{"formula": "BaAlGeH", "sg": "P3m1", "xc": "HSE06 hybrid DFT", "ε∞": 11.9, "refr. index": 3.46, "optical birefringence": 0.429, "sub-bandgap reflectance": 0.304, "electronic dipole polarizability [Å³ per formula unit]": 16.1}
{"formula": "bixbyite In2O3", "sg": "Ia-3", "case": "on the r2SCAN structure", "xc": "r2SCAN with independent particles and HSE06's gap", "ε∞": 3.96, "measured": "electronic permittivity 3.95"}
{"formula": "RbInMo2O8", "sg": "P-3m1", "xc": "HSE06 hybrid DFT", "ε∞": 2.79, "refr. index": 1.67, "optical birefringence": 0.050, "sub-bandgap reflectance": 0.063, "electronic dipole polarizability [Å³ per formula unit]": 20.1}
{"formula": "yttrium ruthenium oxide Y₃RuO₇", "sg": "C222₁", "xc": "HSE06 hybrid DFT", "ε∞": 4.98, "refr. index": 2.23, "optical birefringence": 0.026, "sub-bandgap reflectance": 0.145, "electronic dipole polarizability [Å³ per formula unit]": 19.3}